Computed values

compound, space group, system, theory, energy relative to the unstrained cell [meV/atom], "uniaxial stress, positive in tension [GPa]"
monoclinic Al8Ta2W, C2/m, uniaxial strain ∥ [001]: -1%, PET-MAD-S 1.6 (machine-learned potential), 0.816, -1.821